Compound, Symmetry, Case, experiment, Method, Remark, Result
Nb3S5, P1, p-type carriers, -, r²SCAN + spin-orbit coupling, "The undoped crystal's own electrons and holes change the coefficient by 10 μV/K or more up to 10²⁰ per cm³ at 300 K, up to 10²⁰ at 600 K and up to 10²¹ at 900 K, and the second set's often at heavier doping and lower temperature too. Those values hang on the overlap, and on giving electrons and holes the same relaxation time. r2SCAN can close a real gap. HSE06 gives these bands no gap", maximum S²σ/τ at 300 K 4.2 ×10¹⁰ W/(m K² s); maximum S²σ/τ at 600 K 10 ×10¹⁰ W/(m K² s); maximum S²σ/τ at 900 K 18 ×10¹⁰ W/(m K² s)
LuGaF6, R-3, -, -, GGA-PBEsol, -, cell volume per atom 15 A^3/atom
Zr6InSb2, P-62m, -, -, r²SCAN, -, unscreened Drude plasma energy 2.18 eV; minimum unscreened plasma energy over polarizations 1.52 eV; energy of the lowest-lying plasmon 16.15 eV; plasmonic FOM (−Re ε/Im ε) at 633 nm 0.27; solar absorptance of an opaque sample 45 %; visible light transmission (VLT) through a 10 nm film 32 %
CuZn2Ga, Pmm2, -, -, r²SCAN, -, formation energy 0.0 eV per atom
BiScO4, P2/c, -, -, r²SCAN, -, modulus of the scandium nuclear quadrupole coupling e²Qq/h 9.64 MHz; position of the highest-frequency peak in the scandium NQR spectrum 2.02 MHz
BaPt50, I4/m, -, -, r²SCAN, -, cell volume per atom 16 A^3/atom
Fe2O3, I212121, -, Fe2O3 (γ): saturation moment per atom = 0.46 μB (0 K), HSE, -, total magnetic moment per atom 0.5 μ_B/atom
AgSn2, P63/mmc, on the lattice of AgIn2, -, optB88-vdW, -, DOS within ~0.2 eV of E_F 0.426 states/eV per atom